Simulation summary

| crystal | space group | method | result |
|---|---|---|---|
| CuAgHgSiS4 | I-4, no. 82 | r2SCAN meta-GGA | volume of the conventional unit cell 331.1 Å³; number of atoms in the cell 16; volume per atom 20.69 Å³ |
| Hf2Zr2TiO10 | R3m | MACE-MPA-0 (machine-learned potential) | volume of the conventional unit cell (hexagonal axes, 45 atoms) 486.6 Å³ |
| AcCr4Se8 | R-3m, no. 166 | r²SCAN+rVV10 | volume of the conventional unit cell (hexagonal axes, 39 atoms) 977.0 Å³ |
| CdInAsS | R3m | r2SCAN meta-GGA | volume of the conventional unit cell (hexagonal axes) 649.4 Å³; number of formula units Z 6 |
| Pt2Au | C2/c, no. 15 | r2SCAN meta-GGA | volume of the conventional unit cell (Z = 4) 191.8 Å³ |
| Cu3In | I4/mmm | r2SCAN meta-GGA | volume of the conventional unit cell 110.6 Å³; number of atoms in the cell 8; volume per atom 13.82 Å³ |
| CoIr3 | I4/mmm, no. 139 | r2SCAN meta-GGA | volume of the conventional unit cell (8 atoms) 108.5 Å³ |
| Ti3WO8 | Immm | r2SCAN meta-GGA | volume of the conventional unit cell (Z = 2) 256.4 Å³ |
| Zr2RhNiCu2Al2 | P-4m2, no. 115 | DFT-LDA | volume of the conventional unit cell (Z = 1) 115.1 Å³; volume per atom 14.39 Å³ |
| Ag2Cu(SeO3)2 | C2/m, no. 12 | r²SCAN+rVV10 | volume of the conventional unit cell (Z = 2) 323.8 Å³; volume per atom 14.72 Å³ |
| WTlCl6 | F-43m, no. 216 | PET-MAD-S 1.6 (machine-learned potential) | volume of the conventional unit cell 932.2 Å³; number of atoms in the cell 32 |
| Co2NiPt7Cu6 | P1, no. 1 | r2SCAN meta-GGA | volume of the conventional unit cell 211.2 Å³; number of atoms in the cell 16 |
| Mn2Ni5Si | Pbam, no. 55 | r2SCAN meta-GGA | volume of the conventional unit cell 180.8 Å³; number of formula units Z 2 |
| Ge5Sb2Te5 | P3m1, no. 156 | optB86b-vdW | volume of the conventional unit cell 337.0 Å³; number of formula units Z 1 |
| ZnGaAlSe4 | I-4, no. 82 | SevenNet-0 (machine-learned potential) | volume of the conventional unit cell 350.3 Å³; number of atoms in the cell 14 |
| Y2Ni4Si2AsP | Amm2, no. 38 | rMS-RPBEl | volume of the conventional unit cell 296.4 Å³; number of formula units Z 2 |